Crystal & Symmetry & System & Functional & Result \\
\hline
cubic CaYAgAl(110) surface & F$\bar{4}$3m, cubic & t$_{film}$ = 12.8 Å & PET-OMat-S (machine-learned potential) & surface energy γ 0.77 J/m² \\
GeSi2 & I-4m2 & - & PBE0 & calculated band gap 1.71 eV \\
LuSbO4 & P2/c & - & r²SCAN & enthalpy of formation -2.64 eV/atom \\
Cs4PbMg3F12 & R-3m & - & r²SCAN & energy above the convex hull 0.0 meV per atom; atomization energy per atom 4.38 eV/atom; calculated density 4.85 g/cm3; formation energy per atom including spin-orbit coupling -3.299 eV/atom \\
monoclinic K$_2$Li$_2$ThO$_4$ & C2/m, monoclinic & - & r²SCAN & energy above the convex hull 49 meV per atom; atomization energy per atom 4.95 eV/atom; calculated density 4.68 g/cm3; formation energy per atom including spin-orbit coupling -2.488 eV/atom \\
CaVSbO6 & P-31c & electrons & r2SCAN+SOC & thermopower at 600 K for a doping level of 1e+18 cm⁻³ -671 μV K⁻¹; thermopower at 600 K for a doping level of 1e+19 cm⁻³ -473 μV K⁻¹; thermopower at 600 K for a doping level of 1e+20 cm⁻³ -277 μV K⁻¹; thermopower at 600 K for a doping level of 1e+21 cm⁻³ -100 μV K⁻¹ \\
tetragonal Li$_2$U$_3$V$_2$O$_{15}$ & I4$_1$/amd, tetragonal & - & r2SCAN+SOC & electronic band gap at the r2SCAN+SOC level 2.31 eV \\
Zr3Rh2Cu & Cmmm & - & r²SCAN & ħω_p (intraband, unscreened) 5.06 eV; lowest bare plasma energy over all polarisations 4.14 eV; energy of the lowest plasmon mode 11.92 eV; plasmonic quality factor −ε$_1$/ε$_2$ at 633 nm 0.69; solar absorptance at zero transmittance 38 %; visible light transmittance of a 10 nm film 41 % \\